Formula, Symmetry, Functional, 589 nm index of refraction with vibration direction approximately normal to (100), "n (E ∥ b, λ = 589 nm)", Index of refraction at 589 nm for light polarized 8° from the c-axis
Tl2CrZr2S6, C2/m, r²SCAN shifted to the HSE06 gap, 2.25, 2.62, 2.77